Simulation summary

At the spin-polarised G0W0 from r2SCAN+U (with PBEsol+U's spin-orbit coupling added) level, lithium nickel oxide (LiNi<sub>3</sub>O<sub>4</sub>) in C2/m (start: r²SCAN+U) shows a splitting of the conduction edge between the spins by G0W0 from r2SCAN+U with spin-orbit coupling of 1.45 eV and a margin from the conduction edge up to the lowest empty d level by G0W0 from r2SCAN+U with spin-orbit coupling of 0.00 eV.
According to r2SCAN meta-GGA, strontium manganese zinc germanide (Sr<sub>2</sub>MnZn<sub>3</sub>Ge<sub>4</sub>) in P-4m2 (remark: metallic, and in good metals electrons carry most of the heat) has a bulk over shear modulus of 1.55, a longitudinal sound speed of 4.56 km/s, a transverse sound speed of 2.68 km/s, a mean sound speed of 2.97 km/s, a Debye temperature of 324 K and a minimum lattice thermal conductivity of 0.74 W/(m K).
At the r2SCAN meta-GGA level, rubidium lithium osmium oxide (Rb<sub>3</sub>LiOsO<sub>4</sub>) in C2/c shows a field gradient Vzz (Li) of -0.097 ×10²¹ V/m², a field gradient's asymmetry (Li) of 0.69, a quadrupole coupling size (Li) of 0.094 MHz and a highest NQR line (Li) of 0.050 MHz.
According to PET-OMat-S (machine-learned potential), Ta2NbHfN4 in Pmm2 (remark: without LO-TO splitting) has a top optical phonon of 589 cm⁻¹.